Computed values

Crystal, Space group, System, Functional, Remark, Result
AlVO4, I-4, point defect Mo_V, r2SCAN with HSE06 band edges, further charges may be stable, "PL FWHM (300 K, hole capture, initial charge 0) 0.81 eV"
La5Te4S, I4/mmm, -, r2SCAN+rVV10, -, lightness in the CIE L*a*b* color space 51; a* value 5; CIELAB b* 10; colour coordinate C* (CIELAB) 11
InAl2N3, P-3m1, at 6 GPa, PET-MAD-S 1.6 (machine-learned potential), -, volume per atom 9.4 Å^3/atom
CdS(10-10)/C49-TiSi2 interface, -, -, r²SCAN, -, specific interfacial energy 0.10 J/m2
Sc2PTe, R3m, -, r²SCAN, -, P-site Vzz 0.17 ×10²¹ V/m²; P quadrupolar asymmetry parameter ηQ 0.00; Te-site Vzz 5.83 ×10²¹ V/m²; Te quadrupolar asymmetry parameter ηQ 0.00
C10H6Br6N2O2, P-1, -, HSE06+D3(BJ), doubtful, harmonic mean of the directional hole effective masses 2.522 m_e
ScPd5In2, I4/mmm, "point defect N_i⁰, cell size N_atoms = 32", HSE06, -, density of states within about 0.4 eV of the Fermi energy 0.263 states/eV per atom
Ba2Pt2Pd2Sb3, I-4m2, -, PBEsol, -, second-order elastic constant C33 140.7 GPa; second-order elastic constant C44 30.90 GPa; isotropic Poisson ratio (VRH) 0.344; aggregate compressional wave velocity VP 3.684 km s⁻¹; vt (polycrystal) 1.795 km s⁻¹; θD^el 205.8 K
RbKS, Pnma, point defect V_S, r2SCAN+rVV10 with HSE06 band edges, further charges may be stable, (2+/1+) thermodynamic transition level above the valence band edge 1.12 eV; (2+/1+) thermodynamic transition level below the conduction band edge 2.29 eV; (1+/0) thermodynamic transition level above the valence band edge 2.60 eV; (1+/0) thermodynamic transition level below the conduction band edge 0.81 eV
NaCu3Ru4O12, Im-3, -, r²SCAN, -, lattice vibrational free energy at 50 K 67 meV per atom; lattice vibrational free energy at 100 K 66 meV per atom; lattice vibrational free energy at 200 K 58 meV per atom; lattice vibrational free energy at 298 K 43 meV per atom; lattice vibrational free energy at 600 K -38 meV per atom; lattice vibrational free energy at 1000 K -202 meV per atom
Ba2PdCu3Ga4, P-4m2, -, HSE12s, -, volume per atom 21.8 Å^3/atom
Au2InSn, P-3m1, 2 + 2 superlattice, HSE06, -, volume per atom 22.5 Å^3/atom
Ag2HfTe3, C2/m, -, HSE06, -, theoretical band gap 1.05 eV
C3H3KO3, P2_1/c, -, r2SCAN+rVV10, -, avg. Bader charge (K) 0.88 e; avg. Bader charge (H) 0.07 e; avg. Bader charge (C) 0.90 e; avg. Bader charge (O) -1.26 e
TiVRh, P2/c, at 10 GPa, HSE06, -, volume per atom 13.6 Å^3/atom
PbUF6, Fm-3m, -, r2SCAN+U, -, VB1–VB2 splitting in the spin channel of the VBM 0.16 eV; energy distance to the opposite-spin VBM 2.33 eV